First-principles data

1. BaMg2S3 (space group #71): HSE calculated least direct gap 3.34 eV
2. Fe5N (space group #12): r²SCAN density 7.45 g/cm³, energy above competing phases 53 meV/atom, cohesive energy 4.71 eV/atom, states at Fermi level 0.40 per eV per atom
3. Na2TcF7 (space group C2/c): r²SCAN field gradient Vzz (Na) 0.67 ×10²¹ V/m², field gradient's asymmetry (Na) 0.28, quadrupole coupling size (Na) 1.69 MHz, highest NQR line (Na) 0.857 MHz, field gradient Vzz (Tc) -10.2 ×10²¹ V/m², field gradient's asymmetry (Tc) 0.51
4. CoFeTa4O12 (space group Cmmm): r²SCAN+U vibrational free energy (50 K) 67 meV/atom, vibrational free energy (100 K) 65 meV/atom, vibrational free energy (200 K) 55 meV/atom, vibrational free energy (298 K) 39 meV/atom, vibrational free energy (600 K) -49 meV/atom, vibrational free energy (1000 K) -221 meV/atom
5. ordered Ta0.125Nb0.875 (space group #139), (100) face, slab thickness = 6.9 Å: r²SCAN mean distance to the nearest neighbour 2.798 Å, distance between the film's outermost nuclei 4.571 Å, shortest distance between two atoms 2.773 Å
6. Ra2La4CuPtO10 (space group Cmmm): r²SCAN+U energy above hull 0.0 meV/atom, density 8.32 g/cm³, formation energy with spin-orbit coupling -2.939 eV/atom
7. Zn0.1875Cd0.8125S/MgSe interface on a (001) InP substrate: HSE06 + spin-orbit coupling electron barrier from the first layer into the second 1.127 eV, hole barrier from the first layer into the second 0.244 eV, calculated first layer's gap 2.152 eV, calculated second layer's gap 3.524 eV
8. La2YPt3Ge4 (space group #115): r²SCAN mean Bader charge (La) 1.61 e, mean Bader charge (Y) 1.66 e, mean Bader charge (Pt) -1.31 e, mean Bader charge (Ge) -0.24 e
9. Sr3CaCu2O6 (space group Cm): r²SCAN mean field temperature 470 K, Curie Weiss temperature -353 K, magnon bandwidth 494 meV, fastest magnon speed 280 km/s
10. Y6C4Te (space group Cmcm): r²SCAN mean interband ε2 from 800 to 2500 nm 13
11. HfZrO4 (space group Pc), Al on Zr's site next to Mg on Hf's site, an ordered alloy: r²SCAN (remark: Al_Zr–Mg_Hf can rearrange into a lower defect) metastable transition level above valence band (-2/-3) 0.78 eV
12. Ge2SiN4 (space group #74), (001) in-plane biaxial strain of -0.75%: r²SCAN lowest optical phonon at the zone centre (negative if imaginary) 180.9 cm⁻¹, mean lattice thermal conductivity at 300 K 61.68 W/(m K), mean lattice thermal conductivity at 300 K with a single isotope of each element 66.30 W/(m K)
13. La2NiO5 (space group P21/c): r²SCAN+U (remark: the magnetic order is undecided) net magnetic moment 0.00 μB/atom
14. NbMo5Ir2 (space group P-4m2): MS2 (remark: doubtful: it includes the strain energy of another functional's geometry) formation energy -0.12 eV/atom
15. bcc Mo(110)/tetragonal CuGaSe2(110) contact, lattice match 2: r²SCAN+rVV10 with HSE06 band edges (remark: this method failed a lab check: a barrier's change between two metals on one substrate) electron barrier 0.148 eV, hole barrier 1.22 eV
16. CaMg3O4 (space group #65): r²SCAN mean Bader charge (Ca) 1.48 e, mean Bader charge (Mg) 1.74 e, mean Bader charge (O) -1.68 e